First-principles data

C6H6NO8PrS [P-1] (at 300 K) was studied in r2SCAN+rVV10, where its lattice thermal conductivity equals 1.9 W/m·K, its lattice thermal conductivity without isotope scattering equals 1.9 W/m·K, its lattice thermal conductivity at a grain size of 100 nm equals 1.5 W/m·K, its lattice thermal diffusivity αL equals 1.0 mm²/s, its isochoric heat capacity per unit volume equals 1.89 MJ/(m³ K) and its heat-capacity-weighted anharmonic phonon linewidth as a percentage of frequency equals 4.3.

CuMgO2 [Cmme] (600 K) was studied in r²SCAN, where its lattice thermal conductivity along the a axis equals 8.8 W/m·K, its lattice thermal conductivity κl in the b direction equals 8.9 W/m·K and its c-axis lattice thermal conductivity equals 7.9 W/m·K.

AgAlGeTe4 [I-4] (300 K) was studied in r2SCAN+rVV10, where its lattice thermal conductivity equals 2.5 W/m·K, its lattice thermal conductivity without isotope scattering equals 2.5 W/m·K, its lattice thermal conductivity at a grain size of 100 nm equals 1.5 W/m·K, its lattice thermal diffusivity αL equals 1.9 mm²/s, its isochoric heat capacity per unit volume equals 1.28 MJ/(m³ K) and its heat-capacity-weighted anharmonic phonon linewidth as a percentage of frequency equals 1.5.

MgCoFe4O8 [R3m] (300 K) was studied in r2SCAN+U, where its lattice thermal conductivity along the a axis equals 19 W/m·K, its lattice thermal conductivity κl in the b direction equals 19 W/m·K and its c-axis lattice thermal conductivity equals 18 W/m·K.

Within r2SCAN+rVV10, In7AlP8 [F-43m] (300 K) is found to have a lattice thermal conductivity of 35 W/m·K, a lattice thermal conductivity without isotope scattering of 35 W/m·K, a lattice thermal conductivity at a grain size of 100 nm of 8.7 W/m·K, a lattice thermal diffusivity αL of 24 mm²/s, an isochoric heat capacity per unit volume of 1.49 MJ/(m³ K) and a heat-capacity-weighted anharmonic phonon linewidth as a percentage of frequency of 0.39.

MgAs2O4 [P42/mbc] (at 300 K) was studied in r²SCAN, where its lattice thermal conductivity equals 7.1 W/m·K, its lattice thermal conductivity without isotope scattering equals 7.2 W/m·K, its lattice thermal conductivity at a grain size of 100 nm equals 4.5 W/m·K, its lattice thermal diffusivity αL equals 3.2 mm²/s, its isochoric heat capacity per unit volume equals 2.24 MJ/(m³ K) and its heat-capacity-weighted anharmonic phonon linewidth as a percentage of frequency equals 1.6.

Within r²SCAN, NaY(PO4)F [C2/m] (300 K) is found to have a lattice thermal conductivity along the a axis of 2.2 W/m·K, a lattice thermal conductivity κl in the b direction of 1.7 W/m·K and a c-axis lattice thermal conductivity of 2.0 W/m·K.

Within r2SCAN+U, BiCrTiO6 [P42nm] (300 K) is found to have a lattice thermal conductivity along the a axis of 9.6 W/m·K, a lattice thermal conductivity κl in the b direction of 9.6 W/m·K and a c-axis lattice thermal conductivity of 10 W/m·K.